monoclinic manganese(II) metaphosphate (C2/c, No. 15), double counting: following, kelvin: 600 / PBEsol+DMFT at 600 K / smaller of the magnetic-ion shares of the valence and conduction band edge states in DMFT, taken as 0 when no gap exists or a wide band sets it: 0.0 % / DMFT lasting moment m averaged over the Mn sites: 4.9 μB
Co2NbO6 (P-31m), double counting: following, kelvin: 600 / PBEsol+DMFT at 600 K / smaller of the magnetic-ion shares of the valence and conduction band edge states in DMFT, taken as 0 when no gap exists or a wide band sets it: 0.0 %
tetragonal FeLiP (P4/nmm, No. 129), double counting: fixed, kelvin: 600 / PBEsol+DMFT at 600 K with a fixed double counting / smaller of the magnetic-ion shares of the valence and conduction band edge states in DMFT, taken as 0 when no gap exists or a wide band sets it: 0.0 %
trigonal Ni₇Co₂H (P3̄1m, No. 162), double counting: fixed, kelvin: 600 / PBEsol+DMFT at 600 K with a fixed double counting / smaller of the magnetic-ion shares of the valence and conduction band edge states in DMFT, taken as 0 when no gap exists or a wide band sets it: 0.0 % / DMFT lasting moment m averaged over the Co sites: 1.1 μB
cubic Co₃FeN (Pm3̄m, No. 221), double counting: fixed, kelvin: 600 / PBEsol+DMFT at 600 K with a fixed double counting / smaller of the magnetic-ion shares of the valence and conduction band edge states in DMFT, taken as 0 when no gap exists or a wide band sets it: 0.0 %
ZnCo2MnO4 (Pm), double counting: following, kelvin: 600 / PBEsol+DMFT at 600 K / smaller of the magnetic-ion shares of the valence and conduction band edge states in DMFT, taken as 0 when no gap exists or a wide band sets it: 0.0 %
Mg3CoNi2 (Fd-3m), double counting: fixed, kelvin: 600 / PBEsol+DMFT at 600 K with a fixed double counting / smaller of the magnetic-ion shares of the valence and conduction band edge states in DMFT, taken as 0 when no gap exists or a wide band sets it: 0.0 %
cubic CrLiRb₂F₆ (Fm3̄m, No. 225), double counting: following, kelvin: 600 / PBEsol+DMFT at 600 K / smaller of the magnetic-ion shares of the valence and conduction band edge states in DMFT, taken as 0 when no gap exists or a wide band sets it: 86 % / DMFT lasting moment m averaged over the Cr sites: 2.9 μB
cubic TcMnBa₂O₆ (Fm3̄m, No. 225), u: 6.8, double counting: following, kelvin: 600 / PBEsol+DMFT at 600 K with U = 6.8 eV / smaller of the magnetic-ion shares of the valence and conduction band edge states in DMFT, taken as 0 when no gap exists or a wide band sets it: 0.0 %
hexagonal Co₄LuB (P6/mmm, No. 191), double counting: fixed, kelvin: 600 / PBEsol+DMFT at 600 K with a fixed double counting / smaller of the magnetic-ion shares of the valence and conduction band edge states in DMFT, taken as 0 when no gap exists or a wide band sets it: 0.0 % / DMFT lasting moment m averaged over the Co sites: 0.5 μB
cubic quadruple perovskite Mn₇CaO₁₂, double counting: following, kelvin: 600 / PBEsol+DMFT at 600 K / smaller of the magnetic-ion shares of the valence and conduction band edge states in DMFT, taken as 0 when no gap exists or a wide band sets it: 0.0 % / DMFT lasting moment m averaged over the Mn sites: 3.7 μB
2H-barium manganite (P6₃/mmc, No. 194), double counting: following, kelvin: 600 / PBEsol+DMFT at 600 K / smaller of the magnetic-ion shares of the valence and conduction band edge states in DMFT, taken as 0 when no gap exists or a wide band sets it: 59 %
cubic manganese(III) oxide, u: 8.7, double counting: following, kelvin: 600 / PBEsol+DMFT at 600 K with U = 8.7 eV / smaller of the magnetic-ion shares of the valence and conduction band edge states in DMFT, taken as 0 when no gap exists or a wide band sets it: 64 %
O3-TiNaO₂, double counting: fixed, kelvin: 600 / PBEsol+DMFT at 600 K with a fixed double counting / smaller of the magnetic-ion shares of the valence and conduction band edge states in DMFT, taken as 0 when no gap exists or a wide band sets it: 0.0 %
trigonal Co₂H (P3̄m1, No. 164), double counting: fixed, kelvin: 600 / PBEsol+DMFT at 600 K with a fixed double counting / smaller of the magnetic-ion shares of the valence and conduction band edge states in DMFT, taken as 0 when no gap exists or a wide band sets it: 0.0 % / DMFT lasting moment m averaged over the Co sites: 0.7 μB
cubic Rh₂CoSe₄ (Fd3̄m, No. 227), double counting: following, kelvin: 600 / PBEsol+DMFT at 600 K / smaller of the magnetic-ion shares of the valence and conduction band edge states in DMFT, taken as 0 when no gap exists or a wide band sets it: 11 %
L12 Co₃Ti, double counting: fixed, kelvin: 600 / PBEsol+DMFT at 600 K with a fixed double counting / smaller of the magnetic-ion shares of the valence and conduction band edge states in DMFT, taken as 0 when no gap exists or a wide band sets it: 0.0 %
V3AuN (Pm-3m), double counting: fixed, kelvin: 600 / PBEsol+DMFT at 600 K with a fixed double counting / smaller of the magnetic-ion shares of the valence and conduction band edge states in DMFT, taken as 0 when no gap exists or a wide band sets it: 0.0 %
tetragonal Ni₂KTeSe (I4mm, No. 107), double counting: fixed, kelvin: 300 / PBEsol+DMFT at 300 K with a fixed double counting / smaller of the magnetic-ion shares of the valence and conduction band edge states in DMFT, taken as 0 when no gap exists or a wide band sets it: 0.0 %
B2 FeCo (Pm-3m), double counting: fixed, kelvin: 1200 / PBEsol+DMFT at 1200 K with a fixed double counting / smaller of the magnetic-ion shares of the valence and conduction band edge states in DMFT, taken as 0 when no gap exists or a wide band sets it: 0.0 %
rhombohedral Mn₂K₃O₈ (R3̄m, No. 166) / PBEsol+DMFT at 600 K / smaller of the magnetic-ion shares of the valence and conduction band edge states in DMFT, taken as 0 when no gap exists or a wide band sets it: 0.0 %
cubic perovskite SRO, j: 0.2, double counting: following, kelvin: 600 / PBEsol+DMFT at 600 K with J = 0.2 eV / smaller of the magnetic-ion shares of the valence and conduction band edge states in DMFT, taken as 0 when no gap exists or a wide band sets it: 0.0 %
monoclinic CrSrTeO₆ (C2, No. 5), u: 7.5, double counting: following, kelvin: 600 / PBEsol+DMFT at 600 K with U = 7.5 eV / smaller of the magnetic-ion shares of the valence and conduction band edge states in DMFT, taken as 0 when no gap exists or a wide band sets it: 72 %
tetragonal spinel V₂MnO₄ (I4₁/a, No. 88), double counting: following, kelvin: 1200 / PBEsol+DMFT at 1200 K / smaller of the magnetic-ion shares of the valence and conduction band edge states in DMFT, taken as 0 when no gap exists or a wide band sets it: 88 %
tetragonal Fe₁₀Zr₁₀Si₁₀H₉ (P4̄, No. 81), double counting: fixed, kelvin: 600 / PBEsol+DMFT at 600 K with a fixed double counting / smaller of the magnetic-ion shares of the valence and conduction band edge states in DMFT, taken as 0 when no gap exists or a wide band sets it: 0.0 %
allabogdanite (Fe2P) (Pnma), double counting: fixed, kelvin: 600 / PBEsol+DMFT at 600 K with a fixed double counting / smaller of the magnetic-ion shares of the valence and conduction band edge states in DMFT, taken as 0 when no gap exists or a wide band sets it: 0.0 %
trigonal VPd₃Hg₂S₆ (P3̄m1, No. 164), double counting: fixed, kelvin: 600 / PBEsol+DMFT at 600 K with a fixed double counting / smaller of the magnetic-ion shares of the valence and conduction band edge states in DMFT, taken as 0 when no gap exists or a wide band sets it: 0.0 %
rhombohedral VCa₄O₅ (R3̄m, No. 166), double counting: following, kelvin: 600 / PBEsol+DMFT at 600 K / smaller of the magnetic-ion shares of the valence and conduction band edge states in DMFT, taken as 0 when no gap exists or a wide band sets it: 59 %
cubic SnNi₁₆Co₆Y₆ (Fm3̄m, No. 225), double counting: fixed, kelvin: 600 / PBEsol+DMFT at 600 K with a fixed double counting / smaller of the magnetic-ion shares of the valence and conduction band edge states in DMFT, taken as 0 when no gap exists or a wide band sets it: 0.0 %
CoNiGe (P63/mmc), double counting: fixed, kelvin: 600 / PBEsol+DMFT at 600 K with a fixed double counting / smaller of the magnetic-ion shares of the valence and conduction band edge states in DMFT, taken as 0 when no gap exists or a wide band sets it: 0.0 %
tetragonal RhBa₂O₄ (I4/mmm, No. 139), double counting: following, kelvin: 600 / PBEsol+DMFT at 600 K / smaller of the magnetic-ion shares of the valence and conduction band edge states in DMFT, taken as 0 when no gap exists or a wide band sets it: 0.0 %
B2 NiMn / PBEsol+DMFT at 600 K with a fixed double counting / smaller of the magnetic-ion shares of the valence and conduction band edge states in DMFT, taken as 0 when no gap exists or a wide band sets it: 0.0 % / DMFT lasting moment m averaged over the Mn sites: 3.6 μB